Simulation summary

When Ag₄ZnGa₇ (P-3m1) is calculated with DFT-r2SCAN, the CIE 1976 lightness is 92, the a* coordinate in CIELAB color space is 0.00, the b* value is 1 and the metric chroma C*ab is 1.
When C₆H₂N₁₀O₁₀ (P2₁/c) is calculated with r2SCAN+rVV10 shifted to the HSE06 gap, the refractive index in the long-wavelength limit is 1.78, the high-frequency dielectric constant is 3.17, the RI at 589 nm is 1.83, the long-wavelength refractive-index anisotropy is 0.161, the birefringence at 589 nm is 0.196 and the νd is 20.
When a film of trigonal CaMg₂Bi₂(0001) on hexagonal BaAgSb(0001) is calculated with r2SCAN+rVV10, the work of separation per unit area is 1.05 J m-2, the minimum distance across the interface d_min is 2.91 Å and the dipole-induced potential shift at the interface is 2.50 eV.
We ran DFT-r2SCAN on BaPtGe (P2₁3) and found that its DOS at the Fermi level is 0.21 per eV per atom.
When Y₃Co₇Cu₂ (R-3m) is calculated with DFT-r2SCAN, the enthalpy of formation is -0.1 eV per atom.
We ran r2SCAN+D3(BJ) on N₃Cl (Cmc2₁) (2 GPa) and found that its min. optical phonon freq. at Γ (imag. as negative) is 84.46 cm-1.
We ran r2SCAN+U on a random solid solution of LaTi₀.₂₅Cr₀.₇₅O₃ (Pnma) and found that its mixing energy is 3.4 meV/atom, its mixing enthalpy interaction parameter is 0.090 eV per shared site, its net spin magnetization is 0.00 Bohr magnetons per atom, its mass density is 6.58 g/cm³ and its excess volume relative to Vegard's law is 0.1 %.
We ran DFT-r2SCAN on CaY₂Al (Immm) and found that its DOS at the Fermi level is 0.57 per eV per atom.
We ran r2SCAN+rVV10 with HSE06 band edges on a Sb antisite on the Ga site in ordered Ga₀.₅Al₀.₅Sb (R3m) (at the chemical potential limit most favorable to the defect) (remark: further charges may be stable) and found that its defect formation enthalpy with the Fermi energy at midgap is 1.54 eV.
When Be₂(BO₃)(OH)·H₂O (P1) is calculated with r2SCAN+rVV10, the cV(298 K) is 1.09 J/(g K).
We ran DFT-HSE06 on N on S's site in Ga5As3S3 (Pmm2) (site 2h at 0.5 0.34 0.27) (remark: further charges may be stable) and found that its acceptor ionization energy (0/-) is 0.03 eV and its transition level ε(0/-) measured down from the CBM is 1.68 eV.
We ran DFT-r2SCAN on Hf₃CuZn₂ (P4/mmm) and found that its unscreened Drude plasma frequency ħω_p is 3.12 eV, its lowest principal unscreened plasma frequency is 2.95 eV, its lowest-energy plasmon is 15.15 eV, its opaque-surface solar absorptance α_sol is 46 %, its luminous transmittance T_lum for a 10 nm thin film is 21 % and its width of the hyperbolic region is 0.00 eV.
When C₄H₁₂I₂CuN₂₀ (P4nc) is calculated with SevenNet-l3i5+D3(BJ) (machine-learned potential) (remark: doubtful: it relaxed to a cell whose proportions differ from the given one's by over 8%), the average volume per atom is 12 Å3/atom.
We ran DFT-r2SCAN on Mg₃Hg₅S₅Te₃ (P3m1) and found that its min. optical phonon freq. at Γ (imag. as negative) is 12.05 cm-1.
We ran LAK on Ba₄BiTe₂I (I4/mmm) (remark: doubtful) and found that its CBM effective mass is 0.36 m_e.
We ran r2SCAN+rVV10 on a film of chalcopyrite CuBS₂(110) on tetragonal Na₂HgO₂(001), coincidence cell 2 and found that its work of separation per unit area is 0.252 J m-2, its minimum distance across the interface d_min is 2.77 Å and its dipole-induced potential shift at the interface is 0.446 eV.